Calculations on a missing Se atom (VSe) in Ga5P3Se3 in Pmm2, no. 25 (on the 1b lattice site at 0, 0.5, 0.26) with r2SCAN with HSE06 band edges yield an emission width at 300 K (hole capture at charge -1) of 0.27 eV.

With r2SCAN meta-GGA, we obtain for Zn5AuY2 in Cmcm, no. 63 an interband ε2 (3 eV) of 7.5 and an interband ε2 (5 eV) of 7.3.

Calculations on RuNiFeGe in F-43m, no. 216 with r2SCAN meta-GGA yield a magnetic moment of 1.01 μB/atom.

With r2SCAN meta-GGA, we obtain for NpHgGe2O8 in C2/m, no. 12 an electron effective mass of 12.00 m_e.

With r2SCAN meta-GGA, we obtain for Ga4ZnTi5 in P4/mmm, no. 123 a states at the Fermi level per eV per atom of its element (Ti 3d) of 0.83, a states at the Fermi level per eV per atom of its element (Zn 3d) of 0.013, a states at the Fermi level per eV per atom of its element (Ga 4s) of 0.011 and a states at the Fermi level per eV per atom of its element (Ga 4p) of 0.14.

With r2SCAN+rVV10, we obtain for Dy2Te5O13 in P-1, no. 2 a bulk over shear modulus of 1.44, a longitudinal sound speed of 3.78 km/s, a transverse sound speed of 2.27 km/s, a mean sound speed of 2.51 km/s, a Debye temperature of 303 K and a minimum lattice thermal conductivity of 0.76 W/(m K).

With r2SCAN+rVV10, we obtain for the (001) surface plane of Zn3Ba5O in P4/nmm, no. 129 a work function of 2.63 eV.

Calculations on P4/mmm CoPt(001) on R-3m NaRhO2(10-14) with r2SCAN+rVV10 (remark: this method failed a lab check: work of separation) yield a work of separation of 2.34 J/m².